{"compound": "Ni5IrWTa", "space_group": "Amm2, #38", "method": "LDA", "remark": "doubtful: it includes the strain energy of another functional's geometry", "formation enthalpy [eV per atom]": -0.29}